First-principles data

Formula  Symmetry  Theory  Result
CaFe3Ge2  P63/mmc  r²SCAN  volume of the unit cell 198.4 Å³; number of formula units Z 2
Sn  Fm-3m  r²SCAN  volume of the unit cell 109.5 Å³; number of atoms in the cell 4